Computed values

1. PbZr3O8 (I-42m): DFT-r2SCAN distance to the next valence band 0.04 eV
2. LaInAl (P6̄m2): DFT-r2SCAN reflectance (450 nm) 45 %, reflectance (550 nm) 44 %, reflectance (633 nm) 47 %, reflectance (650 nm) 47 %
3. WB₃ (P3̄m1), (011̄1) facet: DFT-r2SCAN work function 5.09 eV
4. ReTe₂ (P1̄): HSE06 + spin-orbit coupling undoped conductivity over relaxation time (best conducting, 600 K) 0.0053 ×10¹⁸ per Ω m s, undoped conductivity over relaxation time (best conducting, 900 K) 0.12 ×10¹⁸ per Ω m s, undoped conductivity over relaxation time (second, 600 K) 0.0036 ×10¹⁸ per Ω m s, undoped conductivity over relaxation time (second, 900 K) 0.079 ×10¹⁸ per Ω m s, undoped conductivity over relaxation time (third, 600 K) 0.0029 ×10¹⁸ per Ω m s, undoped conductivity over relaxation time (third, 900 K) 0.073 ×10¹⁸ per Ω m s
5. TaO₂(100) on rhombohedral Al₂O₃(0001): r2SCAN+rVV10 shortest distance across 1.83 Å, interface dipole 0.100 eV
6. CdZn3S3Te (P3m1), -0.75% uniaxial strain along [1-100]: PET-MAD-S 1.6 (machine-learned potential) (remark: without LO-TO splitting) highest zone-center phonon frequency 333 cm⁻¹
7. La₄Si₂O₇S₃ (I4₁/amd), vanadium substitutional on La, 16h position, fractional coordinates 0, 0.01, 0.34: r2SCAN with HSE06 band edges (remark: further charges may be stable) transition level below conduction band (+2/+1) 3.69 eV, transition level above valence band (+1/0) 0.70 eV, transition level below conduction band (+1/0) 3.04 eV, transition level above valence band (0/-1) 1.53 eV, transition level below conduction band (0/-1) 2.21 eV
8. NdPdCd₂ (Cmcm): DFT-r2SCAN elastic constant (C44) 36.5 GPa, elastic constant (C55) 53.3 GPa, elastic constant (C66) 32.9 GPa
9. CaZn2In2 (I4/mmm), (110) surface: DFT-r2SCAN surface energy 0.81 J/m²
10. KSr₃IrO₆ (R3̄c): DFT-r2SCAN hole mass (in the ab plane) 2.9 m_e, hole mass (along c) 1.7 m_e
11. amorphous Hf₀.₄₄Zr₀.₃₅Y₀.₂₁O₁.₆₈N₀.₁₅: r2SCAN+rVV10 (remark: a learned potential made the glass) harmonic heat capacity (100 K) 0.141 J/(g K), harmonic heat capacity (150 K) 0.214 J/(g K), harmonic heat capacity (200 K) 0.271 J/(g K), harmonic heat capacity (250 K) 0.312 J/(g K), harmonic heat capacity (300 K) 0.342 J/(g K), harmonic heat capacity (400 K) 0.379 J/(g K)
12. BaHoFe₄O₇ (P1): DFT-HSE06 (remark: 4f levels left out) theoretical band gap 1.93 eV
13. SrTa₂N₄ (Cmcm), electrons: HSE06 + spin-orbit coupling Seebeck coefficient at 300 K (doping 1e+18 per cm³) -402 μV/K, Seebeck coefficient at 300 K (doping 1e+19 per cm³) -212 μV/K, Seebeck coefficient at 300 K (doping 1e+20 per cm³) -68 μV/K
14. Sc₆InS₄ (Cmcm): DFT-r2SCAN interband ε2 (3 eV) 6.5, interband ε2 (5 eV) 5.8
15. C₈H₄ClN₂OTl (P2₁/c), (001) facet, outermost layer a half layer of H, subsurface Cl, from the bulk band edges: DFT-HSE06 surface electron affinity 2.80 eV
16. MgPd₅S (P4/mmm): DFT-r2SCAN shear modulus 50 GPa, Young's modulus 134 GPa
17. CaSi/CdZnTe₂(110) Schottky contact: r2SCAN with HSE06 band edges (remark: this method failed a lab check: a barrier's change between two contacts on one III–V crystal; this method failed a lab check: a barrier's change between two nitrides or other such compounds on Si or Ge) electron barrier 0.17 eV, hole barrier 1.31 eV
18. BaAg2AlF8 (P-1): r2SCAN + spin-orbit coupling orbital moments (spins along [0.26 1 −0.83], Ag) 0.023 μB, orbital moments (spins along [−0.03 1 0.56], Ag) 0.068 μB
19. Pb₃VBr₈ (R3̄m): DFT-HSE06 theoretical band gap 2.88 eV
20. BiMoN3 (Pmc21): DFT-HSE06 lowest optical phonon at the zone centre (negative if imaginary) 41.69 cm⁻¹
21. RbMgBi (P4/nmm), biaxially strained by -0.75% in the (110) plane: DFT-HSE06 lowest optical phonon at the zone centre (negative if imaginary) 52.27 cm⁻¹
22. ScTaMn₄ (R3m): DFT-r2SCAN electrons per atom (filled shells, Sc 3d) 2.0, band centre from the Fermi level (filled shells, Sc 3d) -1.84 eV, electrons per atom (filled shells, Ta 5d) 4.1, band centre from the Fermi level (filled shells, Ta 5d) -2.01 eV, electrons per atom (filled shells, Mn 3d) 5.8, band centre from the Fermi level (filled shells, Mn 3d) -2.56 eV
23. CdInPS (R3m), C on P's site, in the growth that favours it most: r2SCAN+rVV10 with HSE06 band edges formation energy with Fermi level at valence band top (charge 0) 3.37 eV, formation energy with Fermi level at valence band top (charge -1) 3.43 eV
24. Pd3Au2Bi (P-3m1): DFT-r2SCAN states at Fermi level with spin-orbit coupling 0.41 per eV per atom